orthorhombic CaIn₅Pt₂ (space group Immm) / r²SCAN / ε_1 at 633 nm -10 / Im(ε) at 633 nm 23
triclinic Cl₈Li₂NpSn (space group P-1) / r2SCAN+U / Cl 3p orbital occupancy per atom 5.4 / mean energy of the filled chlorine 3p states measured from the valence band edge -2.51 eV
TaNbSi4 (space group C2/m) / r²SCAN / interband contribution to ε_2 at 0.5 eV 7.0 / interband contribution to ε_2 at 0.75 eV 14 / interband contribution to ε_2 at 1 eV 17 / interband contribution to ε_2 at 1.25 eV 20 / interband contribution to ε_2 at 1.5 eV 19 / interband contribution to ε_2 at 2 eV 21
orthorhombic Ba₃Zn₄ (space group Cmcm) / r2SCAN+rVV10 / net spin moment 0.00 μ_B/atom
tetragonal CaMnO₂ (space group P4/mmm) / r2SCAN+U / unsigned quadrupole coupling constant (QCC) of Mn 3.49 MHz / highest pure quadrupole resonance frequency of manganese 1.04 MHz
monoclinic Al₅Ga₂ (space group C2/c) / r²SCAN / spectral width of the hyperbolic regime 0.00 eV / average interband ε₂ between 800 and 2500 nm 82
tetragonal GeNi₂PSr (space group I4mm) / r²SCAN / Sr 4d partial density of states at the Fermi level per eV per Sr atom 0.41 / Ni 3d partial density of states at the Fermi level per eV per Ni atom 0.71 / Ge 4s partial density of states at the Fermi level per eV per Ge atom 0.042 / Ge 4p partial density of states at the Fermi level per eV per Ge atom 0.41 / P 3p partial density of states at the Fermi level per eV per P atom 0.40
WC-type ZrTe(10-11)/rocksaline MgMoN₂(0001) Schottky contact / r2SCAN+rVV10 with HSE06 band edges (remark: this method failed a lab check: a barrier's change between two metals on one substrate) / Φ_Bn 1.47 eV / Φ_Bp -0.19 eV